DFT results

glassy boron-carbon-nitrogen-hydrogen (52 at.% B, 6 at.% C, 15 at.% N and 27 at.% H, ρ = 1.741 g/cm³); r2SCAN+rVV10 (remark: a learned potential made the glass); Young's modulus 115.181 GPa; mean coordination 4.484; mean bond length 1.668 Å; formation energy -0.263 eV/atom; pressure 1.307 GPa
Co(PO4)(OH) in P-1; r2SCAN+U; energy above hull 127 meV/atom; density 3.72 g/cm³
monoclinic HfTi₄NbN₆ in No. 6, Sn_Ti (site 4 of 4), 1 of 8 replaced; DFT-PBEsol; substitution energy 6.62 eV
HfZrO₄ in No. 7, Ti_Hf–Hᵢ pair, atomically ordered alloy; PBE0; transition level above valence band (+2/+1) 0.91 eV; transition level above valence band (+1/0) 3.73 eV; transition level above valence band (0/-2) 4.64 eV; transition level above valence band (-2/-3) 5.51 eV
tetragonal Cu₃Ag in No. 123; DFT (r2SCAN); volume 12.9 Å³/atom
Mn5CrO12 in C2/m, at 600 K; r2SCAN+U+rVV10; median speed (heat carriers along the best direction) 4.5 km/s; median lifetime (heat carriers along the best direction) 3.8 ps
rhombohedral Hf₂V₃Ru in No. 166; DFT (r2SCAN); states at Fermi level with spin-orbit coupling 0.72 per eV per atom; cohesive energy with spin-orbit coupling 5.68 eV/atom
tetragonal Sr₂Cu₂CoO₂S₂ in No. 139, (100) slab, 5.7 Å slab; HSE12 (remark: doubtful); surface electron affinity 2.85 eV
Li3CrF6 in C2/c; r2SCAN+U; electron density of states mass 12 m_e; effective density of conduction states at 300 K 1e+21 per cm³; distance to the next conduction band of its spin 0.00 eV; distance to the conduction bottom of the other spin 0.85 eV; hole mass 34 m_e; hole density of states mass 12 m_e
monoclinic Ba₄AlInSn₂As₂ in No. 6; DFT-PBEsol; volume 35.3 Å³/atom
trigonal W₃S₅Se in No. 156; GFN1-xTB (tight binding) (remark: doubtful: it relaxed to a cell whose proportions differ from the given one's by over 8%); bulk modulus 61 GPa
cubic VCoIrGa in No. 216; DFT (r2SCAN); magnetisation 0.45 T; spin polarisation at Fermi level 93 %